Calculated properties

* Al1 Cu3 O6 Rh2 [C2/m]: GGA-PBEsol ε∞ (isotropic average) 8.950, direction-averaged CLTE at room temperature 4.614 ppm/°C, thermodynamic Grüneisen parameter γth at room temperature 0.857, heat capacity Cp at room temperature 222.0 J/(mol K), S at 298.15 K 226.9 J/(mol K), mean long-wavelength refractive index 2.992
* Lu2 O8 P1 V1 [I-4m2]: GGA-PBEsol ε∞ (isotropic average) 3.973, direction-averaged CLTE at room temperature 4.141 ppm/°C, α⊥c(300 K) 2.867 ppm/°C, linear expansion coefficient α∥c at room temperature 6.689 ppm/°C, thermodynamic Grüneisen parameter γth at room temperature 0.749, heat capacity Cp at room temperature 213.5 J/(mol K)